Calculated properties

## Pt2CaSr2 in P4/mbm
DFT (r2SCAN) results
elastic constant C11: 79.2 GPa
elastic constant C12: 38.2 GPa
elastic constant C13: 36.5 GPa
elastic constant C33: 75.5 GPa
elastic constant C44: 32.4 GPa
elastic constant C66: 29.2 GPa

## ZnFeSnF6 in C2
r2SCAN+U and HSE06 results
elastic constant C11: 95.7 GPa
elastic constant C12: 53.4 GPa
elastic constant C13: 49.3 GPa
elastic constant C22: 86.0 GPa
elastic constant C23: 46.5 GPa
elastic constant C33: 63.3 GPa

## Ni2PtSi2 in P4/mbm
DFT (r2SCAN) results
elastic constant C11: 343 GPa
elastic constant C12: 167 GPa
elastic constant C13: 176 GPa
elastic constant C33: 222 GPa
elastic constant C44: 50.9 GPa
elastic constant C66: 95.9 GPa

## Y4CN in Imma
DFT (r2SCAN) results
elastic constant C11: 150 GPa
elastic constant C12: 27.7 GPa
elastic constant C13: 58.0 GPa
elastic constant C22: 149 GPa
elastic constant C23: 61.0 GPa
elastic constant C33: 118 GPa

## AlBiBa2Te5 in Cmc2_1
r2SCAN+rVV10 results
elastic constant C11: 68.0 GPa
elastic constant C12: 20.4 GPa
elastic constant C13: 28.1 GPa
elastic constant C22: 41.2 GPa
elastic constant C23: 27.1 GPa
elastic constant C33: 41.7 GPa

## SnAl4Ru5 in P4/mmm
DFT (r2SCAN) results
elastic constant C11: 352 GPa
elastic constant C12: 146 GPa
elastic constant C13: 154 GPa
elastic constant C33: 355 GPa
elastic constant C44: 126 GPa
elastic constant C66: 122 GPa

## Ga2Pd2Ba3 in Immm
DFT (r2SCAN) results
elastic constant C11: 58.3 GPa
elastic constant C12: 29.2 GPa
elastic constant C13: 40.5 GPa
elastic constant C22: 52.2 GPa
elastic constant C23: 22.6 GPa
elastic constant C33: 38.8 GPa

## PdTl2F6 in P-3m1
DFT (r2SCAN) results
elastic constant C11: 56.0 GPa
elastic constant C12: 30.0 GPa
elastic constant C13: 22.2 GPa
elastic constant C33: 40.0 GPa
elastic constant C44: 11.3 GPa
elastic constant C14: -2.8 GPa

## AlPd4Mn in Cmmm
DFT (r2SCAN) results
elastic constant C11: 226 GPa
elastic constant C12: 146 GPa
elastic constant C13: 109 GPa
elastic constant C22: 192 GPa
elastic constant C23: 150 GPa
elastic constant C33: 224 GPa

## C6H21BN3P in Cc
r2SCAN+rVV10 results
elastic constant C46: 0.5 GPa

## AlAu6CuSr2 in C2/m
DFT (r2SCAN) results
elastic constant C11: 108 GPa
elastic constant C12: 57.0 GPa
elastic constant C13: 60.1 GPa
elastic constant C22: 92.0 GPa
elastic constant C23: 67.5 GPa
elastic constant C33: 96.1 GPa

## cristobalite-like GeSe2 in I-42d
r2SCAN+rVV10 and r2SCAN results
elastic constant C11: 42.4 GPa
elastic constant C12: 0.8 GPa
elastic constant C13: 25.7 GPa
elastic constant C33: 42.0 GPa
elastic constant C44: 27.9 GPa
elastic constant C66: 11.4 GPa

## Rh4La3Ge4 in Immm
DFT (r2SCAN) results
elastic constant C44: 34.8 GPa
elastic constant C55: 40.9 GPa
elastic constant C66: 57.3 GPa

## Co2Zr3Sc2 in C2/m
DFT (r2SCAN) results
elastic constant C44: 45.8 GPa
elastic constant C55: 34.5 GPa
elastic constant C66: 53.7 GPa
elastic constant C15: -0.5 GPa
elastic constant C25: 2.8 GPa
elastic constant C35: 2.5 GPa

## LaY11 in P6/mmm
DFT (r2SCAN) results
elastic constant C11: 70.7 GPa
elastic constant C12: 25.1 GPa
elastic constant C13: 16.0 GPa
elastic constant C33: 77.0 GPa
elastic constant C44: 16.8 GPa

## Fe5VTi4 in P4/mmm
DFT (r2SCAN) results
elastic constant C11: 190 GPa
elastic constant C12: 17.5 GPa
elastic constant C13: 42.6 GPa
elastic constant C33: 220 GPa
elastic constant C44: 65.8 GPa
elastic constant C66: 68.0 GPa

## Nb5Ge2Sb in I4/mcm
DFT (r2SCAN) results
elastic constant C11: 337 GPa
elastic constant C12: 107 GPa
elastic constant C13: 116 GPa
elastic constant C33: 298 GPa
elastic constant C44: 91.4 GPa
elastic constant C66: 88.4 GPa

## Ti6Bi7SrO24 in P1
DFT (r2SCAN) results
elastic constant C44: 51.0 GPa
elastic constant C55: 60.3 GPa
elastic constant C66: 63.8 GPa
elastic constant C14: -3.0 GPa
elastic constant C15: -0.4 GPa
elastic constant C16: -6.0 GPa

## MoV5 in Cmmm
DFT (r2SCAN) results
elastic constant C44: 24.6 GPa
elastic constant C55: 35.6 GPa
elastic constant C66: 87.2 GPa

## SnSc2O in Pnma
DFT (r2SCAN) results
elastic constant C44: 37.6 GPa
elastic constant C55: 33.4 GPa
elastic constant C66: 48.8 GPa

## V3Sr4O10 in Immm
r2SCAN+U results
elastic constant C11: 302 GPa
elastic constant C12: 87.2 GPa
elastic constant C13: 94.7 GPa
elastic constant C22: 283 GPa
elastic constant C23: 92.3 GPa
elastic constant C33: 288 GPa

## HfAg2BaS4 in I222
r2SCAN+rVV10 results
elastic constant C44: 11.5 GPa
elastic constant C55: 8.9 GPa
elastic constant C66: 18.8 GPa

## SnScAuSeS2 in Cmcm
DFT (r2SCAN) results
elastic constant C11: 85.5 GPa
elastic constant C12: 30.9 GPa
elastic constant C13: 30.6 GPa
elastic constant C22: 60.4 GPa
elastic constant C23: 27.9 GPa
elastic constant C33: 166 GPa

## W5Si3-type V5Si3
DFT (r2SCAN) results
elastic constant C11: 418 GPa
elastic constant C12: 90.7 GPa
elastic constant C13: 115 GPa
elastic constant C33: 351 GPa
elastic constant C44: 134 GPa
elastic constant C66: 121 GPa